LiCo2Ga in Fm-3m was studied in GGA-PBE, where its largest atomic moment equals 0.67 μB, its magnetisation equals 0.31 T, its size of the spin polarisation at Fermi level equals 76 % and its lead of parallel spins over the best other order equals 21 meV per magnetic atom.
FeRh2Sc in Fm-3m was studied in r²SCAN, where its largest atomic moment equals 3.53 μB, its magnetisation equals 0.90 T, its size of the spin polarisation at Fermi level equals 57 % and its lead of parallel spins over the best other order equals 41.2 meV per magnetic atom.
Within r2SCAN+U, Na2O6TcW in C2/m is found to have a largest atomic moment of 1.49 μB, a magnetisation of 0.00 T and a lead of parallel spins over the best other order of -155 meV per magnetic atom.
Within r2SCAN+U, Fe24K12O41 in P-3m1 (remark: the magnetic order is undecided) is found to have a largest atomic moment of 3.97 μB.